Simulation summary

We ran DFT (r2SCAN) on Sc2TaCo2 in Immm and found that its magnetic moment per atom is 0.00 Bohr magnetons per atom. We ran LDA (VWN) on hexagonal MoReTe<sub>4</sub> in P-6m2 and found that its electronic density of states near the Fermi level (within about 0.2 eV) is 0.582 states/eV per atom. We ran HSE06, on the structure from r²SCAN+U on orthorhombic FeB<sub>4</sub>O<sub>7</sub> in Cmcm and found that its electronic contribution to the dielectric constant is 3.16. When D022 NbGa<sub>3</sub> is calculated with hybrid DFT (HSE06) (remark: without LO-TO splitting), the maximum zone-center phonon frequency (no LO-TO splitting) is 249 cm⁻¹. When cubic Mg<sub>2</sub>PtCu in Fm-3m is calculated with DFT (r2SCAN), the Fermi-level DOS including spin-orbit effects is 0.31 per eV per atom and the cohesive energy with SOC is 3.62 eV/atom. We ran GAM on monoclinic In<sub>3</sub>GaN<sub>2</sub>As<sub>2</sub> in Cm ((010) in-plane biaxial strain of +0.5%) and found that its energy relative to the unstrained structure is 0.443 meV/atom and its half-trace of the in-plane stress tensor (compression negative) is 0.751 GPa. When Au vacancy in AgAuIn2O4 in P-6m2 (in equilibrium with the phases into which the crystal would decompose) is calculated with r²SCAN with HSE06 band edges, the formation energy in the 0 charge state with the Fermi level at the valence band maximum is 0.92 eV and the formation energy in the -1 charge state with the Fermi level at the valence band maximum is 1.34 eV. When monoclinic Ag<sub>2</sub>HgGaF<sub>6</sub> in C2/m is calculated with hybrid DFT (HSE06) (remark: doubtful: it relaxed to a cell whose proportions differ from the given one's by over 8%), the lowest zone-center optical phonon frequency (negative if imaginary) is -38.91 cm⁻¹. When monoclinic C<sub>13</sub>H<sub>20</sub>O<sub>5</sub> in P2<sub>1</sub> is calculated with r²SCAN+rVV10, the average volume per atom is 7.9 Å^3/atom. We ran DFT (LDA) on tetragonal SrMgCu<sub>2</sub> in P4/mmm and found that its calculated VBM–CBM gap is 0.00 eV. When tetragonal LaNiRhP<sub>2</sub> in P4/nmm is calculated with DFT (r2SCAN), the formation energy per atom is -1.16 eV/atom. We ran DFT (r2SCAN) on Ni3Mn3S8 in R-3m and found that its logarithmic volume derivative of the magnetic moment is 2.04 and its B is 72.8 GPa. We ran r²SCAN+U on Ni2Fe3P6TeO24 in R3 and found that its hole effective mass m<sub>h</sub>* in the (001) plane is 7.8 m0 and its c-axis hole effective mass is 12 m0. When orthorhombic MgSb<sub>2</sub> in Immm is calculated with r²SCAN+rVV10, the D(E<sub>F</sub>) is 0.37 per eV per atom. When monoclinic HgFeCl<sub>14</sub> in C2 is calculated with r²SCAN+rVV10, the Néel temperature is 1.8 K, the magnetic transition temperature from mean-field theory (MFT) is 4.6 K, the Curie–Weiss temperature is -3.7 K, the magnon energy bandwidth is 0.65 meV, the maximum magnon velocity is 0.61 km s⁻¹ and the slowest spin-wave velocity v<sub>sw</sub> is 0.13 km s⁻¹. When monoclinic SrPd(PO<sub>4</sub>)<sub>2</sub> in C2/c is calculated with DFT (r2SCAN), the maximum phonon wavenumber is 1190 cm⁻¹, the average phonon frequency is 479 cm⁻¹, the Θ<sub>D</sub> from the first moment of the phonon DOS is 918 K, the widest phononic band gap is 175 cm⁻¹, the phonon zero-point energy E<sub>ZP</sub> is 89.0 meV/atom and the specific heat c<sub>v</sub> at 298 K is 0.514 J g⁻¹ K⁻¹.